DFT results

formula; space group; theory; surface formation energy [J/m2]
(110) tetragonal intermetallic Fe3Co2 surface; #139; r²SCAN; 2.7
(021) orthorhombic intermetallic Dy2Au3Ga5 surface; #36; r²SCAN; 1.2